When CaYIrPd (space group F-43m) is calculated with r²SCAN, the imaginary part of the dielectric constant due to interband transitions at 0.5 eV is 143, the imaginary part of the dielectric constant due to interband transitions at 0.75 eV is 67, the imaginary part of the dielectric constant due to interband transitions at 1 eV is 43, the imaginary part of the dielectric constant due to interband transitions at 1.25 eV is 36, the imaginary part of the dielectric constant due to interband transitions at 1.5 eV is 30 and the imaginary part of the dielectric constant due to interband transitions at 2 eV is 14.

When BaIn7 (space group P4/mmm) is calculated with r²SCAN, the imaginary part of the dielectric constant due to interband transitions at 0.5 eV is 86, the imaginary part of the dielectric constant due to interband transitions at 0.75 eV is 45, the imaginary part of the dielectric constant due to interband transitions at 1 eV is 28, the imaginary part of the dielectric constant due to interband transitions at 1.25 eV is 24, the imaginary part of the dielectric constant due to interband transitions at 1.5 eV is 25 and the imaginary part of the dielectric constant due to interband transitions at 2 eV is 27.

We ran r²SCAN on Pr3Ni6Si2 (space group Im-3m) and found that its imaginary part of the dielectric constant due to interband transitions at 0.5 eV is 66, its imaginary part of the dielectric constant due to interband transitions at 0.75 eV is 59, its imaginary part of the dielectric constant due to interband transitions at 1 eV is 36, its imaginary part of the dielectric constant due to interband transitions at 1.25 eV is 34, its imaginary part of the dielectric constant due to interband transitions at 1.5 eV is 50 and its imaginary part of the dielectric constant due to interband transitions at 2 eV is 23.

When Ti3Mo3Sb2 (space group R32) is calculated with r²SCAN, the imaginary part of the dielectric constant due to interband transitions at 0.5 eV is 59, the imaginary part of the dielectric constant due to interband transitions at 0.75 eV is 52, the imaginary part of the dielectric constant due to interband transitions at 1 eV is 46, the imaginary part of the dielectric constant due to interband transitions at 1.25 eV is 41, the imaginary part of the dielectric constant due to interband transitions at 1.5 eV is 37 and the imaginary part of the dielectric constant due to interband transitions at 2 eV is 33.

When YAgAu2Ga2 (space group P-3m1) is calculated with r²SCAN, the imaginary part of the dielectric constant due to interband transitions at 3 eV is 9.0 and the imaginary part of the dielectric constant due to interband transitions at 5 eV is 6.8.

We ran r²SCAN on LaCu2Zn (space group P6_3/mmc) and found that its imaginary part of the dielectric constant due to interband transitions at 3 eV is 7.8 and its imaginary part of the dielectric constant due to interband transitions at 5 eV is 7.9.

When Y8Pd24Al (space group Pm-3m) is calculated with r²SCAN, the imaginary part of the dielectric constant due to interband transitions at 0.5 eV is 12, the imaginary part of the dielectric constant due to interband transitions at 0.75 eV is 20, the imaginary part of the dielectric constant due to interband transitions at 1 eV is 7.2, the imaginary part of the dielectric constant due to interband transitions at 1.25 eV is 10, the imaginary part of the dielectric constant due to interband transitions at 1.5 eV is 22 and the imaginary part of the dielectric constant due to interband transitions at 2 eV is 28.

We ran r²SCAN on CaMgCuGa (space group C2/m) and found that its imaginary part of the dielectric constant due to interband transitions at 0.5 eV is 46, its imaginary part of the dielectric constant due to interband transitions at 0.75 eV is 39, its imaginary part of the dielectric constant due to interband transitions at 1 eV is 36, its imaginary part of the dielectric constant due to interband transitions at 1.25 eV is 37, its imaginary part of the dielectric constant due to interband transitions at 1.5 eV is 32 and its imaginary part of the dielectric constant due to interband transitions at 2 eV is 16.

When TiPdPtZn (space group F-43m) is calculated with r²SCAN, the imaginary part of the dielectric constant due to interband transitions at 0.5 eV is 93, the imaginary part of the dielectric constant due to interband transitions at 0.75 eV is 87, the imaginary part of the dielectric constant due to interband transitions at 1 eV is 23, the imaginary part of the dielectric constant due to interband transitions at 1.25 eV is 21, the imaginary part of the dielectric constant due to interband transitions at 1.5 eV is 18 and the imaginary part of the dielectric constant due to interband transitions at 2 eV is 12.

When SrNi5Sn2 (space group Immm) is calculated with r²SCAN, the imaginary part of the dielectric constant due to interband transitions at 3 eV is 9.2 and the imaginary part of the dielectric constant due to interband transitions at 5 eV is 6.3.

We ran r²SCAN on Ta4SiSb2 (space group I4/mcm) and found that its imaginary part of the dielectric constant due to interband transitions at 3 eV is 15 and its imaginary part of the dielectric constant due to interband transitions at 5 eV is 13.

We ran r²SCAN on SmPdZn (space group P-62m) and found that its imaginary part of the dielectric constant due to interband transitions at 0.5 eV is 101, its imaginary part of the dielectric constant due to interband transitions at 0.75 eV is 58, its imaginary part of the dielectric constant due to interband transitions at 1 eV is 39, its imaginary part of the dielectric constant due to interband transitions at 1.25 eV is 22, its imaginary part of the dielectric constant due to interband transitions at 1.5 eV is 18 and its imaginary part of the dielectric constant due to interband transitions at 2 eV is 13.

We ran r²SCAN on PrRhSi2 (space group Cmcm) and found that its imaginary part of the dielectric constant due to interband transitions at 3 eV is 11 and its imaginary part of the dielectric constant due to interband transitions at 5 eV is 8.4.

When Nb3Rh2Pd (space group P4/mmm) is calculated with r²SCAN, the imaginary part of the dielectric constant due to interband transitions at 3 eV is 18 and the imaginary part of the dielectric constant due to interband transitions at 5 eV is 13.

When Fe2AlB2 (space group P4/mbm) is calculated with r²SCAN, the imaginary part of the dielectric constant due to interband transitions at 0.5 eV is 21, the imaginary part of the dielectric constant due to interband transitions at 0.75 eV is 20, the imaginary part of the dielectric constant due to interband transitions at 1 eV is 21, the imaginary part of the dielectric constant due to interband transitions at 1.25 eV is 17, the imaginary part of the dielectric constant due to interband transitions at 1.5 eV is 21 and the imaginary part of the dielectric constant due to interband transitions at 2 eV is 19.

When MnCrN2 (space group I-42d) is calculated with r²SCAN, the imaginary part of the dielectric constant due to interband transitions at 3 eV is 13 and the imaginary part of the dielectric constant due to interband transitions at 5 eV is 6.7.

When Y2TaPd9 (space group P4/mmm) is calculated with r²SCAN, the imaginary part of the dielectric constant due to interband transitions at 3 eV is 23 and the imaginary part of the dielectric constant due to interband transitions at 5 eV is 8.7.

When Sc3NiAl3Ge2 (space group P-62m) is calculated with r²SCAN, the imaginary part of the dielectric constant due to interband transitions at 0.5 eV is 23, the imaginary part of the dielectric constant due to interband transitions at 0.75 eV is 13, the imaginary part of the dielectric constant due to interband transitions at 1 eV is 15, the imaginary part of the dielectric constant due to interband transitions at 1.25 eV is 23, the imaginary part of the dielectric constant due to interband transitions at 1.5 eV is 24 and the imaginary part of the dielectric constant due to interband transitions at 2 eV is 21.

We ran r²SCAN on Sr2YPtO6 (space group Fm-3m) and found that its imaginary part of the dielectric constant due to interband transitions at 0.5 eV is 1.5, its imaginary part of the dielectric constant due to interband transitions at 0.75 eV is 0.31, its imaginary part of the dielectric constant due to interband transitions at 1 eV is 0.13, its imaginary part of the dielectric constant due to interband transitions at 1.25 eV is 0.10, its imaginary part of the dielectric constant due to interband transitions at 1.5 eV is 0.28 and its imaginary part of the dielectric constant due to interband transitions at 2 eV is 1.2.

We ran r²SCAN on Sc3Al3C (space group Fd-3m) and found that its imaginary part of the dielectric constant due to interband transitions at 0.5 eV is 90, its imaginary part of the dielectric constant due to interband transitions at 0.75 eV is 50, its imaginary part of the dielectric constant due to interband transitions at 1 eV is 18, its imaginary part of the dielectric constant due to interband transitions at 1.25 eV is 12, its imaginary part of the dielectric constant due to interband transitions at 1.5 eV is 16 and its imaginary part of the dielectric constant due to interband transitions at 2 eV is 21.

We ran r²SCAN on Y2W2Si2C (space group C2/m) and found that its imaginary part of the dielectric constant due to interband transitions at 0.5 eV is 46, its imaginary part of the dielectric constant due to interband transitions at 0.75 eV is 32, its imaginary part of the dielectric constant due to interband transitions at 1 eV is 25, its imaginary part of the dielectric constant due to interband transitions at 1.25 eV is 24, its imaginary part of the dielectric constant due to interband transitions at 1.5 eV is 22 and its imaginary part of the dielectric constant due to interband transitions at 2 eV is 17.

When Sc2VRu5Si2 (space group P4/mbm) is calculated with r²SCAN, the imaginary part of the dielectric constant due to interband transitions at 0.5 eV is 16, the imaginary part of the dielectric constant due to interband transitions at 0.75 eV is 9.3, the imaginary part of the dielectric constant due to interband transitions at 1 eV is 14, the imaginary part of the dielectric constant due to interband transitions at 1.25 eV is 23, the imaginary part of the dielectric constant due to interband transitions at 1.5 eV is 31 and the imaginary part of the dielectric constant due to interband transitions at 2 eV is 29.

We ran r²SCAN on Ti2Cu4GaAl (space group P4/mmm) and found that its imaginary part of the dielectric constant due to interband transitions at 3 eV is 10 and its imaginary part of the dielectric constant due to interband transitions at 5 eV is 13.

When Sr3Pt2Ga3 (space group Cmcm) is calculated with r²SCAN, the imaginary part of the dielectric constant due to interband transitions at 3 eV is 8.3 and the imaginary part of the dielectric constant due to interband transitions at 5 eV is 5.4.

When Cu2PdTe4 (space group Imma) is calculated with r²SCAN, the imaginary part of the dielectric constant due to interband transitions at 0.5 eV is 82, the imaginary part of the dielectric constant due to interband transitions at 0.75 eV is 48, the imaginary part of the dielectric constant due to interband transitions at 1 eV is 34, the imaginary part of the dielectric constant due to interband transitions at 1.25 eV is 23, the imaginary part of the dielectric constant due to interband transitions at 1.5 eV is 19 and the imaginary part of the dielectric constant due to interband transitions at 2 eV is 14.

When ScZrFe2 (space group P4/mmm) is calculated with r²SCAN, the imaginary part of the dielectric constant due to interband transitions at 3 eV is 14 and the imaginary part of the dielectric constant due to interband transitions at 5 eV is 9.4.

We ran r²SCAN on CoPdZn2 (space group P4/mmm) and found that its imaginary part of the dielectric constant due to interband transitions at 0.5 eV is 39, its imaginary part of the dielectric constant due to interband transitions at 0.75 eV is 28, its imaginary part of the dielectric constant due to interband transitions at 1 eV is 28, its imaginary part of the dielectric constant due to interband transitions at 1.25 eV is 18, its imaginary part of the dielectric constant due to interband transitions at 1.5 eV is 15 and its imaginary part of the dielectric constant due to interband transitions at 2 eV is 13.

We ran r²SCAN on Y2PdZn7 (space group P-4m2) and found that its imaginary part of the dielectric constant due to interband transitions at 3 eV is 7.3 and its imaginary part of the dielectric constant due to interband transitions at 5 eV is 7.2.

When Ta7In (space group Cmmm) is calculated with r²SCAN, the imaginary part of the dielectric constant due to interband transitions at 0.5 eV is 87, the imaginary part of the dielectric constant due to interband transitions at 0.75 eV is 58, the imaginary part of the dielectric constant due to interband transitions at 1 eV is 48, the imaginary part of the dielectric constant due to interband transitions at 1.25 eV is 33, the imaginary part of the dielectric constant due to interband transitions at 1.5 eV is 27 and the imaginary part of the dielectric constant due to interband transitions at 2 eV is 22.

When KMg3In2 (space group Immm) is calculated with r²SCAN, the imaginary part of the dielectric constant due to interband transitions at 0.5 eV is 38, the imaginary part of the dielectric constant due to interband transitions at 0.75 eV is 30, the imaginary part of the dielectric constant due to interband transitions at 1 eV is 20, the imaginary part of the dielectric constant due to interband transitions at 1.25 eV is 14, the imaginary part of the dielectric constant due to interband transitions at 1.5 eV is 14 and the imaginary part of the dielectric constant due to interband transitions at 2 eV is 27.

We ran r²SCAN on ScGe (space group Pnma) and found that its imaginary part of the dielectric constant due to interband transitions at 3 eV is 15 and its imaginary part of the dielectric constant due to interband transitions at 5 eV is 11.

When Sr2Pd6ZnB (space group R-3m) is calculated with r²SCAN, the imaginary part of the dielectric constant due to interband transitions at 3 eV is 11 and the imaginary part of the dielectric constant due to interband transitions at 5 eV is 3.8.